Computed values

NiAg [#141]
functional: PET-OMat-S (machine-learned potential)
volume of the unit cell: 113.1 Å³
number of formula units Z: 4
volume per atom: 14.14 Å³